Formula	Space group	Method	Remark	Result
hexagonal Fe3VTa2	P6_3/mmc	r²SCAN	-	unit cell volume (12 atoms) 164.8 Å³
monoclinic Ca2Sr3BaS6	Cm	PBEsol	-	unit cell volume (24 atoms) 623.1 Å³
cubic Al4SbP3	P-43m	PBEsol	-	unit cell volume 179.7 Å³; number of atoms in the cell 8
monoclinic FeRuBi2O6	C2/m	SevenNet-l3i5 (machine-learned potential)	-	unit cell volume 259.2 Å³; number of formula units Z 2
triclinic CoLiNa2O4	P-1	r²SCAN	-	unit cell volume (16 atoms) 155.0 Å³
tetragonal Pb4CaTeSe4	I4/m	PET-OMat-S (machine-learned potential)	-	unit cell volume 610.4 Å³; number of formula units Z 2
tetragonal InBa2O4	I4/mmm	PBEsol	-	unit cell volume 232.7 Å³; number of atoms in the cell 14
Zn2SiO4	Pbam	PBEsol	-	unit cell volume (14 atoms) 127.6 Å³
monoclinic LiFe2O5B	P2/m	r2SCAN+U	-	unit cell volume 168.8 Å³; number of formula units Z 2
rhombohedral HgCd4S4Se	R3m	HSE06	-	unit cell volume (hexagonal axes, 30 atoms) 787.7 Å³
Au5Sn2Sb2	C2/m	PBEsol	-	unit cell volume (Z = 2) 422.1 Å³
hexagonal SiC (silicon carbide)	P-6m2	PBEsol	-	unit cell volume 17.99 Å³; number of atoms in the cell 2
orthorhombic SnPd2Ge	Pmn2_1	LDA	-	unit cell volume 136.0 Å³; number of formula units Z 2
tetragonal Ag4Ti3Sc	I4mm	MACE-MPA-0 (machine-learned potential)	-	unit cell volume 286.3 Å³; number of atoms in the cell 16
wurtzite magnesium sulfide	P6_3mc	PBEsol	-	unit cell volume 90.19 Å³; number of atoms in the cell 4; volume per atom 22.55 Å³
monoclinic Zn2Mg2SiGeO8	Cm	rigid-ion Morse (force field)	-	unit cell volume 305.9 Å³; number of formula units Z 2
orthorhombic InNaBr4	P2_12_12_1	r²SCAN	-	unit cell volume (24 atoms) 798.5 Å³; volume per atom 33.27 Å³
orthorhombic Pd2WTi3	Cmmm	LDA	-	unit cell volume 178.4 Å³; number of atoms in the cell 12
rhombohedral MnCaF6	R-3	r²SCAN	doubtful: two programs disagree under PBEsol	unit cell volume (hexagonal axes) 331.8 Å³; number of atoms in the cell 24; volume per atom 13.83 Å³
monoclinic NpHg3Se2Cl6	C2/m	r2SCAN+U	-	unit cell volume 711.4 Å³; number of atoms in the cell 24; volume per atom 29.64 Å³
tetragonal Sn3InAu2	P-4m2	r²SCAN	-	unit cell volume 148.9 Å³; number of formula units Z 1
monoclinic ZnSn2CdO4	Pm	PBEsol	-	unit cell volume 121.9 Å³; number of formula units Z 1
Ba2Ag	I4/mcm	r2SCAN+SOC	-	unit cell volume 525.8 Å³; number of formula units Z 4
orthorhombic VCdO3	Pnma	r²SCAN	-	unit cell volume (Z = 4) 268.4 Å³; volume per atom 13.42 Å³
trigonal SnSiO4	P-3m1	MACE-MPA-0 (machine-learned potential)	-	unit cell volume (12 atoms) 267.2 Å³
hexagonal IrNaSe2	P6_3/mmc	r2SCAN+rVV10	-	unit cell volume (8 atoms) 164.9 Å³
monoclinic Ga4AsSb3	Cm	r²SCAN	-	unit cell volume (16 atoms) 436.2 Å³
orthorhombic CuYBaS3	Cmcm	r²SCAN	-	unit cell volume (24 atoms) 555.8 Å³; volume per atom 23.16 Å³
triclinic NiLi3SbO5	P-1	r2SCAN+U	-	unit cell volume 187.6 Å³; number of atoms in the cell 20
orthorhombic SnGeSi2O8	Pmmm	PET-OMat-S (machine-learned potential)	-	unit cell volume 115.9 Å³; number of formula units Z 1
tetragonal Ru3Mg2LaSi3	P4/nmm	r²SCAN	-	unit cell volume 333.5 Å³; number of formula units Z 2
monoclinic Ni2KF6	C2/c	PBE+U	-	unit cell volume (36 atoms) 533.5 Å³; volume per atom 14.82 Å³